Simulation summary

TiBi$_{2}$O$_{5}$ [No. 36] by HSE06 -> theoretical band gap E$_{g}$ 3.88 eV
TiSnSSe3 [Cm] by HSE06+D3(BJ) -> theoretical band gap E$_{g}$ 0.00 eV
KTeO$_{2}$Br [No. 11] by r²SCAN -> theoretical band gap E$_{g}$ 2.90 eV
MnCs$_{2}$F$_{5}$ [No. 123] by r2SCAN+U -> theoretical band gap E$_{g}$ 2.37 eV
AgLuO$_{2}$ [No. 194] by HSE06 -> theoretical band gap E$_{g}$ 3.54 eV
Pb$_{3}$ZnS$_{4}$ [No. 12] by DD-r2SCANH -> theoretical band gap E$_{g}$ 1.38 eV
GaLuO$_{3}$ [No. 14] by r2SCANh -> theoretical band gap E$_{g}$ 4.77 eV
MoGaTe$_{2}$ [No. 12] by r2SCAN+rVV10 -> theoretical band gap E$_{g}$ 0.00 eV
GaB$_{4}$P$_{5}$ [No. 160], (0001) in-plane biaxial strain of -1.5%, no out-of-plane cell relaxation by PBEsol -> theoretical band gap E$_{g}$ 0.00 eV
FeCoBi$_{2}$O$_{6}$ [No. 146] by HSE06 -> theoretical band gap E$_{g}$ 2.96 eV
hcp Mg, uniaxial strain ∥ [11$\bar{2}$0]: -2.4% by AM05 -> theoretical band gap E$_{g}$ 0.00 eV [measured: unstrained Mg (hex, P63/mmc): band gap = 0 eV (a metal, no gap)]
ZnGaInO$_{4}$ [No. 160], uniaxial strain ∥ [1$\bar{1}$00]: +1.5% by DD-r2SCANH+SOC -> theoretical band gap E$_{g}$ 3.97 eV [measured: unstrained ZnGaInO4 (R-3m): band gap = 3.5 eV (single crystal)]